Simulation summary

| formula | space group | method | result |
|---|---|---|---|
| MgPd3Pt2 | P21/m | DFT (r2SCAN) | E_above_hull 49 meV/atom; E_coh 4.58 eV per atom; DOS(EF) 0.89 per eV per atom; bare electronic specific heat coefficient γ 12.54 mJ/(mol K²); calculated density 13.44 g cm⁻³; DFT+SOC formation energy -0.345 eV per atom |
| Ge2 Ni1 Y2 | #12 | DFT (r2SCAN) | E_above_hull 10 meV/atom; E_coh 5.02 eV per atom; DOS(EF) 0.49 per eV per atom; bare electronic specific heat coefficient γ 5.80 mJ/(mol K²); calculated density 6.43 g cm⁻³ |